First-principles data

MgBeTe2 (space group I-42d); HSE06 (remark: with a line 90% as strong at 409 cm⁻¹); strongest IR peak position in HSE06 436 cm-1